Calculated properties

Co$_{5}$Si$_{6}$ [Immm] by PBEsol -> volume of the unit cell (Z = 2) 240.6 Å³, volume per atom 10.94 Å³
YZrZn2 [Fm-3m] by WC -> unit cell volume 312.4 Å³, number of atoms in the cell 16, volume per atom 19.52 Å³
Au$_{4}$Sc [I4/m] by BEEF-vdW -> cell volume (10 atoms) 186.6 Å³
AlTiSr$_{2}$O$_{6}$ [Fm-3m] by r2SCAN -> unit cell volume 457.0 Å³, number of atoms in the cell 40, volume per atom 11.43 Å³
AgLa$_{2}$As$_{2}$O [C2/m] by HSE06 -> unit-cell volume 537.0 Å³, number of formula units Z 4
Co$_{2}$CuO$_{4}$H [P321] by r2SCAN+U -> unit cell volume 210.2 Å³, number of formula units Z 3, volume per atom 8.760 Å³
Al$_{2}$AsSb [P3m1] by PET-OMAD-S (machine-learned potential) -> unit-cell volume 103.6 Å³, number of atoms in the cell 4
TiFeBa$_{3}$N$_{4}$ [P2/c] by r2SCAN -> cell volume V 685.4 Å³, number of atoms in the cell 36
GaAlSrPo$_{4}$ [I222] by HSE06 -> unit-cell volume 502.9 Å³, number of formula units Z 2
CaNiN [P42/mmc] by WC -> unit cell volume 86.40 Å³, number of atoms in the cell 6
Pb2Ge3Se5 [R-3m] by r2SCAN -> cell volume (hexagonal axes) 749.7 Å³, number of formula units Z 3
ZnRbHTe [P2$_{1}$/m] by r2SCAN -> cell volume 489.3 Å³, number of formula units Z 4, volume per atom 30.58 Å³
Li$_{2}$CsI$_{3}$ [P-4m2] by HSE06 -> volume of the unit cell 229.8 Å³, number of atoms in the cell 6
Ag2CuAsS4 [I-4] by HSE06 -> unit-cell volume 341.4 Å³, number of atoms in the cell 16
MgIn2Ga [P4/mmm] by r2SCAN -> volume of the unit cell 88.96 Å³, number of formula units Z 1
TiMgLa$_{2}$O$_{6}$ [P2$_{1}$/c] by r2SCAN -> unit cell volume (20 atoms) 243.8 Å³